DFT results

CB electrons in BaB<sub>6</sub> (Pm-3m) was studied in r²SCAN+SOC (remark: The undoped crystal's own electrons and holes change the coefficient by 10 μV/K or more up to 10¹⁹ per cm³ at 300 K, up to 10²⁰ at 600 K and up to 10²⁰ at 900 K, and the second set's often at heavier doping and lower temperature too. Those values hang on the gap, and on giving electrons and holes the same relaxation time. r2SCAN usually makes a gap too narrow. HSE06 gives these bands a gap of 0.40 eV), where its 600 K Seebeck coefficient when doped to 1e+18 carriers per cubic centimeter equals -3 μV/K, its 600 K Seebeck coefficient when doped to 1e+19 carriers per cubic centimeter equals -27 μV/K and its 600 K Seebeck coefficient when doped to 1e+20 carriers per cubic centimeter equals -113 μV/K.
Within DFT-r2SCAN, La<sub>2</sub>W<sub>2</sub>N<sub>5</sub> (P4/mmm) is found to have a volume-specific absorption cross-section σ<sub>abs</sub>/V of a small sphere in H₂O (400–700 nm) of 17 μm²/μm³ and a volume-specific absorption cross-section σ<sub>abs</sub>/V of a small sphere in H₂O (700–1350 nm) of 9.0 μm²/μm³.